- LaMn2Ge2N (space group #65): DFT (PBEsol) volume of the unit cell (12 atoms) 176.1 Å³
- zinc cyanamide (space group #119): PET-OMat-S (machine-learned potential) volume of the unit cell (8 atoms) 107.9 Å³
- SnGeO3 (space group #148): r2SCAN meta-GGA volume of the unit cell (hexagonal axes, Z = 6) 463.2 Å³, volume per atom 15.44 Å³
- CsHgCl3 (space group #62): r2SCAN meta-GGA volume of the unit cell 698.2 Å³, number of formula units Z 4, volume per atom 34.91 Å³
- Ti6Ga5Al (space group #12): r2SCAN meta-GGA volume of the unit cell 372.5 Å³, number of formula units Z 2
- PtFe5 (space group #2): HSE12s (remark: doubtful: the cell isn't fully relaxed) volume of the unit cell (Z = 1) 84.51 Å³, volume per atom 14.09 Å³
- Al8P7As (space group F-43m): r2SCAN meta-GGA volume of the unit cell 1333 Å³, number of atoms in the cell 64
- InZrSbO6 (space group P-31c): r2SCAN+rVV10 volume of the unit cell 218.9 Å³, number of formula units Z 2